DFT results

Ga₂GeO₅ in Pnnm, No. 58, (101) surface, outermost layer O, subsurface O and GaGe, from the bulk band edges by r2SCAN -> conduction band minimum below the vacuum level 4.79 eV
strontium carbonate in Ama2, No. 40, (110) surface, 8.0 Å thick film by HISS -> conduction band minimum below the vacuum level 1.16 eV
CsV(SO₄)₂ in P3̄, No. 147, (101̄0) surface, outermost layer O, subsurface SO, from the bulk band edges by r2SCAN+U -> conduction band minimum below the vacuum level 5.18 eV
Cd₄Te₃S in Pmm2, No. 25, (100) surface, outermost layer Cd₂Te₂, subsurface Cd₂TeS, from the bulk band edges by HSE06 -> conduction band minimum below the vacuum level 4.47 eV
Li₆Nb₂O₇ in P1̄, No. 2, (212) surface, outermost layer Li, subsurface LiNbO, from the bulk band edges by r2SCAN -> conduction band minimum below the vacuum level 2.21 eV
Bi₃FeO₆ in Cmc2₁, No. 36, (010) surface, outermost layer 2 O, subsurface O, from the bulk band edges by r2SCAN+U -> conduction band minimum below the vacuum level 3.75 eV
stillwellite-type strontium borophosphate, (213̄0) surface, outermost layer O (out of SrPO), subsurface O, SrP (out of Sr₂BP₂O₂), O (out of 3 O), O (out of BO₂), O (out of SrPO), O, SrBP (out of Sr₂BP₂O₂), BO₂ (out of BO₃), O, 3 O, O, BO (out of BO₂) and SrPO, from the bulk band edges by r2SCAN -> conduction band minimum below the vacuum level 0.99 eV
CaGe2O5 in Pbam, (201) surface, ending in O over O and CaGe2O2, from the bulk band edges by HSE06 -> conduction band minimum below the vacuum level 2.92 eV
lithium chloride, (110) surface slab, ~12 Å thick by PBEsol+D3(BJ) -> conduction band minimum below the vacuum level 2.00 eV
BiCoSeO₆ in P3̄1c, No. 163, (101̄0) surface, outermost layer half a plane of Bi₂O₄, subsurface CoSe, from the bulk band edges by r2SCAN+U -> conduction band minimum below the vacuum level 4.44 eV
Cs3H2F in Immm, (001) surface, 19.6 Å film by r2SCAN+D3(BJ)-ATM -> conduction band minimum below the vacuum level 0.46 eV
La₂PtO₂ in I4/mmm, No. 139, (101) surface, outermost layer La, subsurface O, from the bulk band edges by r2SCAN -> conduction band minimum below the vacuum level 1.35 eV
GeS2 in Fdd2, (100) surface, 11.9 Å film by r2SCAN (remark: doubtful: the cells may differ in a second way, such as a distortion that only some of them made, so their differences needn't come from the stated change) -> conduction band minimum below the vacuum level 4.38 eV
Rb₃MnH₅ in I4/mcm, No. 140, (100) surface, outermost layer Rb, subsurface 2 H, from the bulk band edges by HSE06 -> conduction band minimum below the vacuum level -1.14 eV
CsRb₄Br₅ in I4/mmm, No. 139, (110) surface, 13.9 Å thick film by PBEsol -> conduction band minimum below the vacuum level 1.56 eV
ZrP2S8 in P-4n2, (101) surface, ending in half a plane of S over P, from the bulk band edges by r2SCAN+rVV10 -> conduction band minimum below the vacuum level 4.66 eV
InWO₄ in Cmmm, No. 65, (010) surface, outermost layer O, subsurface InWO₂, from the bulk band edges by r2SCAN+U -> conduction band minimum below the vacuum level 4.14 eV
Y₂MoO₆ in C2/c, No. 15, (110) surface, outermost layer half a plane of O, subsurface O, O, Mo, 2 O, Y, half a plane of O and Y, from the bulk band edges by r2SCAN -> conduction band minimum below the vacuum level 5.69 eV
Pt₃TeS₄Se, neutral Se-on-S antisite (site 2 of 2) in a sheet, supercell of 36 atoms by HSE06 (remark: doubtful) -> conduction band minimum below the vacuum level 3.71 eV
VCdI₄, free-standing 2D crystal by PBEsol -> conduction band minimum below the vacuum level 4.34 eV
Pr₂USe₅ in Pnma, No. 62, (100) surface, outermost layer half a plane of Se, subsurface U, from the bulk band edges by r2SCAN+rVV10 (remark: 4f levels left out) -> conduction band minimum below the vacuum level 4.10 eV
cubic Sc2O3 in Ia-3, (110) surface, ending in Sc over 3 O, from the bulk band edges by HSE06 -> conduction band minimum below the vacuum level 0.75 eV
enargite Cu₃AsS₄, (100) surface, outermost layer Cu₂S₂, subsurface CuAsS₂, from the bulk band edges by r2SCAN -> conduction band minimum below the vacuum level 5.57 eV
AgZn2BO4 in I-42m, (100) surface, 9.5 Å film by PBEsol -> conduction band minimum below the vacuum level 5.76 eV